{"compound": "tetragonal Pd2MgLa2", "space_group": "No. 127", "method": "r²SCAN", "position of the reflectivity dip [nm]": 430, "reflectivity at the dip wavelength [%]": 42}